Computed values

At the r2SCAN meta-GGA level, Y$_{2}$Ir$_{3}$CuGa$_{4}$ intermetallic [P$\bar{4}$m2, no. 115] shows an ε$_{2}$ at 0.5 eV excluding the intraband (Drude) term of 86, an ε$_{2}$ at 0.75 eV excluding the intraband (Drude) term of 58, an ε$_{2}$ at 1 eV excluding the intraband (Drude) term of 34, an ε$_{2}$ at 1.25 eV excluding the intraband (Drude) term of 25, an ε$_{2}$ at 1.5 eV excluding the intraband (Drude) term of 25 and an ε$_{2}$ at 2 eV excluding the intraband (Drude) term of 14.
At the r2SCAN meta-GGA level, LaMgIr intermetallic [P$\bar{6}$2m, no. 189] shows an ε$_{2}$ at 3 eV excluding the intraband (Drude) term of 15 and an ε$_{2}$ at 5 eV excluding the intraband (Drude) term of 7.7.
At the r2SCAN meta-GGA level, VMn$_{2}$As (vanadium manganese arsenide) [Fm$\bar{3}$m, no. 225] shows an ε$_{2}$ at 3 eV excluding the intraband (Drude) term of 15 and an ε$_{2}$ at 5 eV excluding the intraband (Drude) term of 12.
At the r2SCAN meta-GGA level, L12 LaSn3 [Pm-3m] shows an ε$_{2}$ at 0.5 eV excluding the intraband (Drude) term of 77, an ε$_{2}$ at 0.75 eV excluding the intraband (Drude) term of 36, an ε$_{2}$ at 1 eV excluding the intraband (Drude) term of 44, an ε$_{2}$ at 1.25 eV excluding the intraband (Drude) term of 37, an ε$_{2}$ at 1.5 eV excluding the intraband (Drude) term of 29 and an ε$_{2}$ at 2 eV excluding the intraband (Drude) term of 23.
According to r2SCAN meta-GGA, RhPtGa$_{4}$ intermetallic [I4$_{1}$/amd, no. 141] has an ε$_{2}$ at 0.5 eV excluding the intraband (Drude) term of 66, an ε$_{2}$ at 0.75 eV excluding the intraband (Drude) term of 32, an ε$_{2}$ at 1 eV excluding the intraband (Drude) term of 26, an ε$_{2}$ at 1.25 eV excluding the intraband (Drude) term of 19, an ε$_{2}$ at 1.5 eV excluding the intraband (Drude) term of 10 and an ε$_{2}$ at 2 eV excluding the intraband (Drude) term of 4.4.
According to r2SCAN meta-GGA, Ca$_{2}$Pt$_{4}$CuSi$_{3}$ (calcium platinum copper silicide) [P$\bar{4}$m2, no. 115] has an ε$_{2}$ at 3 eV excluding the intraband (Drude) term of 8.1 and an ε$_{2}$ at 5 eV excluding the intraband (Drude) term of 6.1.
At the r2SCAN meta-GGA level, Ca$_{3}$Ag$_{4}$In intermetallic [P4/mmm, no. 123] shows an ε$_{2}$ at 3 eV excluding the intraband (Drude) term of 3.5 and an ε$_{2}$ at 5 eV excluding the intraband (Drude) term of 3.8.
According to r2SCAN meta-GGA, GdRuC$_{2}$ (gadolinium ruthenium carbide) [Cmcm, no. 63] has an ε$_{2}$ at 3 eV excluding the intraband (Drude) term of 12 and an ε$_{2}$ at 5 eV excluding the intraband (Drude) term of 8.2.
According to r²SCAN+rVV10, Hf3Te4 [P63/m] has an ε$_{2}$ at 3 eV excluding the intraband (Drude) term of 7.6 and an ε$_{2}$ at 5 eV excluding the intraband (Drude) term of 9.4.
At the r2SCAN meta-GGA level, PrPdZn intermetallic [P$\bar{6}$2m, no. 189] shows an ε$_{2}$ at 3 eV excluding the intraband (Drude) term of 10 and an ε$_{2}$ at 5 eV excluding the intraband (Drude) term of 5.7.
At the r2SCAN meta-GGA level, Au$_{2}$GaBi intermetallic [R$\bar{3}$m, no. 166] shows an ε$_{2}$ at 0.5 eV excluding the intraband (Drude) term of 58, an ε$_{2}$ at 0.75 eV excluding the intraband (Drude) term of 63, an ε$_{2}$ at 1 eV excluding the intraband (Drude) term of 60, an ε$_{2}$ at 1.25 eV excluding the intraband (Drude) term of 48, an ε$_{2}$ at 1.5 eV excluding the intraband (Drude) term of 30 and an ε$_{2}$ at 2 eV excluding the intraband (Drude) term of 17.
At the r2SCAN meta-GGA level, Hf$_{2}$Rh$_{6}$B (hafnium rhodium boride) [Fm$\bar{3}$m, no. 225] shows an ε$_{2}$ at 3 eV excluding the intraband (Drude) term of 26 and an ε$_{2}$ at 5 eV excluding the intraband (Drude) term of 12.
At the r2SCAN meta-GGA level, MgZrIn2 [I4/mmm] shows an ε$_{2}$ at 3 eV excluding the intraband (Drude) term of 18 and an ε$_{2}$ at 5 eV excluding the intraband (Drude) term of 12.
According to r2SCAN meta-GGA, Ce2Zn6Ge3 [P-62m] has an ε$_{2}$ at 0.5 eV excluding the intraband (Drude) term of 24, an ε$_{2}$ at 0.75 eV excluding the intraband (Drude) term of 24, an ε$_{2}$ at 1 eV excluding the intraband (Drude) term of 23, an ε$_{2}$ at 1.25 eV excluding the intraband (Drude) term of 26, an ε$_{2}$ at 1.5 eV excluding the intraband (Drude) term of 28 and an ε$_{2}$ at 2 eV excluding the intraband (Drude) term of 32.
According to r2SCAN meta-GGA, Sc4CSe2S [P2/m] has an ε$_{2}$ at 0.5 eV excluding the intraband (Drude) term of 32, an ε$_{2}$ at 0.75 eV excluding the intraband (Drude) term of 14, an ε$_{2}$ at 1 eV excluding the intraband (Drude) term of 8.6, an ε$_{2}$ at 1.25 eV excluding the intraband (Drude) term of 5.8, an ε$_{2}$ at 1.5 eV excluding the intraband (Drude) term of 6.0 and an ε$_{2}$ at 2 eV excluding the intraband (Drude) term of 5.4.
At the r2SCAN meta-GGA level, RhSn intermetallic [P6/mmm, no. 191] shows an ε$_{2}$ at 3 eV excluding the intraband (Drude) term of 11 and an ε$_{2}$ at 5 eV excluding the intraband (Drude) term of 8.6.
At the r2SCAN meta-GGA level, SrLaPd$_{4}$ intermetallic [F$\bar{4}$3m, no. 216] shows an ε$_{2}$ at 3 eV excluding the intraband (Drude) term of 18 and an ε$_{2}$ at 5 eV excluding the intraband (Drude) term of 7.4.
According to r2SCAN meta-GGA, ErRh3B2 [P6/mmm, no. 191] has an ε$_{2}$ at 3 eV excluding the intraband (Drude) term of 13 and an ε$_{2}$ at 5 eV excluding the intraband (Drude) term of 8.1.
According to r²SCAN+rVV10, LaYbSe$_{3}$ (lanthanum ytterbium selenide) [Cmcm, no. 63] has an ε$_{2}$ at 3 eV excluding the intraband (Drude) term of 2.1 and an ε$_{2}$ at 5 eV excluding the intraband (Drude) term of 9.5.
According to r2SCAN meta-GGA, Mg$_{4}$Zn$_{3}$ intermetallic [P6/mmm, no. 191] has an ε$_{2}$ at 0.5 eV excluding the intraband (Drude) term of 116, an ε$_{2}$ at 0.75 eV excluding the intraband (Drude) term of 98, an ε$_{2}$ at 1 eV excluding the intraband (Drude) term of 71, an ε$_{2}$ at 1.25 eV excluding the intraband (Drude) term of 49, an ε$_{2}$ at 1.5 eV excluding the intraband (Drude) term of 42 and an ε$_{2}$ at 2 eV excluding the intraband (Drude) term of 21.
At the r²SCAN+rVV10 level, La$_{5}$SnTe$_{4}$ (lanthanum tin telluride) [I4/m, no. 87] shows an ε$_{2}$ at 3 eV excluding the intraband (Drude) term of 4.9 and an ε$_{2}$ at 5 eV excluding the intraband (Drude) term of 8.1.
According to r2SCAN meta-GGA, Y2Cu4Ga3Si [P-4m2] has an ε$_{2}$ at 0.5 eV excluding the intraband (Drude) term of 56, an ε$_{2}$ at 0.75 eV excluding the intraband (Drude) term of 36, an ε$_{2}$ at 1 eV excluding the intraband (Drude) term of 25, an ε$_{2}$ at 1.25 eV excluding the intraband (Drude) term of 17, an ε$_{2}$ at 1.5 eV excluding the intraband (Drude) term of 14 and an ε$_{2}$ at 2 eV excluding the intraband (Drude) term of 14.
At the r2SCAN meta-GGA level, MgIrPdGa intermetallic [Pmmm, no. 47] shows an ε$_{2}$ at 0.5 eV excluding the intraband (Drude) term of 32, an ε$_{2}$ at 0.75 eV excluding the intraband (Drude) term of 26, an ε$_{2}$ at 1 eV excluding the intraband (Drude) term of 26, an ε$_{2}$ at 1.25 eV excluding the intraband (Drude) term of 25, an ε$_{2}$ at 1.5 eV excluding the intraband (Drude) term of 18 and an ε$_{2}$ at 2 eV excluding the intraband (Drude) term of 14.
According to r²SCAN+rVV10, Y$_{4}$PI$_{5}$ [C2/m, no. 12] has an ε$_{2}$ at 3 eV excluding the intraband (Drude) term of 2.2 and an ε$_{2}$ at 5 eV excluding the intraband (Drude) term of 5.5.